According to PET-OMat-S (machine-learned potential), rhombohedral Cd7ZnS4Te4 (space group R3m, rhombohedral) has a volume of the conventional unit cell (hexagonal axes, 48 atoms) of 1451 Å³ and a volume per atom of 30.23 Å³.
According to PBE, tetragonal K2HgSnCl6 (space group P4/mmm, tetragonal) has a volume of the conventional unit cell (10 atoms) of 323.7 Å³.
At the HSE06 level, orthorhombic Ni2CuAl6 (space group Immm, orthorhombic) shows a volume of the conventional unit cell of 275.1 Å³ and a number of formula units Z of 2.
At the LDA level, Sc2ZnO4 (space group Fd-3m) shows a volume of the conventional unit cell (56 atoms) of 639.6 Å³.
According to r2SCAN+rVV10, monoclinic AgHg2Br5 (space group Cm, monoclinic) has a volume of the conventional unit cell of 482.1 Å³, a number of formula units Z of 2 and a volume per atom of 30.13 Å³.
According to HSE06, monoclinic InGaAlP3 (space group Cm, monoclinic) has a volume of the conventional unit cell (12 atoms) of 264.6 Å³.
At the r2SCAN+rVV10 level, tetragonal Cs2OsI2Cl4 (space group I4/mmm, tetragonal) shows a volume of the conventional unit cell of 590.2 Å³ and a number of formula units Z of 2.
At the LAK level, monoclinic Sr2As3P3 (space group Cm, monoclinic) shows a volume of the conventional unit cell of 400.0 Å³ and a number of atoms in the cell of 16.
At the rev-vdW-DF2 level, tetragonal MoNCl3 (space group P4_2nm, tetragonal) shows a volume of the conventional unit cell of 456.4 Å³ and a number of atoms in the cell of 20.
At the HSE06 level, orthorhombic Cs2PbTe2 (space group Ibam, orthorhombic) shows a volume of the conventional unit cell (20 atoms) of 1040 Å³.
At the r2SCAN+U level, trigonal CuCoGaF6 (space group P-31c, trigonal) shows a volume of the conventional unit cell (18 atoms) of 215.6 Å³.
According to r²SCAN, Lu4Te3S4 (space group C2/m) has a volume of the conventional unit cell of 578.4 Å³ and a number of formula units Z of 2.
According to r2SCAN+rVV10, tetragonal BaCaAs (space group I4/mmm, tetragonal) has a volume of the conventional unit cell of 384.6 Å³ and a number of atoms in the cell of 12.
According to PET-OMATPES (a learned potential that was trained on r2SCAN), at its own relaxed structure and not DFT's, Pd2MnSn (space group Fm-3m) has a volume of the conventional unit cell of 261.3 Å³, a number of atoms in the cell of 16 and a volume per atom of 16.33 Å³.
At the MS0 level, Ba3Mn2O8 (space group R-3m) shows a volume of the conventional unit cell (hexagonal axes) of 615.4 Å³ and a number of atoms in the cell of 39.
At the r²SCAN level, tetragonal Sr3HfTiO7 (space group I4mm, tetragonal) shows a volume of the conventional unit cell of 332.2 Å³ and a number of formula units Z of 2.
At the r²SCAN level, L11 PtCu (space group R-3m) shows a volume of the conventional unit cell (hexagonal axes) of 81.66 Å³, a number of atoms in the cell of 6 and a volume per atom of 13.61 Å³.
At the r2SCAN+rVV10 level, EuBi3O4Br4 (space group P4mm) shows a volume of the conventional unit cell (Z = 1) of 248.6 Å³.
At the r2SCAN+rVV10 level, As2S7 (space group Imm2) shows a volume of the conventional unit cell of 464.6 Å³ and a number of atoms in the cell of 18.
According to r2SCAN+D3(BJ), triclinic C3H6N8 (space group P-1, triclinic) has a volume of the conventional unit cell of 283.1 Å³ and a number of formula units Z of 2.
According to HISS, monoclinic Pd2AgAu (space group P2/m, monoclinic) has a volume of the conventional unit cell (4 atoms) of 64.74 Å³ and a volume per atom of 16.19 Å³.
At the LAK level, rhombohedral RbICl6 (space group R-3m, rhombohedral) shows a volume of the conventional unit cell (hexagonal axes) of 715.9 Å³ and a number of formula units Z of 3.
At the LDA level, WC-type VN shows a volume of the conventional unit cell (Z = 1) of 16.35 Å³.
According to r2SCAN+rVV10, orthorhombic CeScCdH7 (space group Immm, orthorhombic) has a volume of the conventional unit cell of 410.0 Å³, a number of atoms in the cell of 40 and a volume per atom of 10.25 Å³.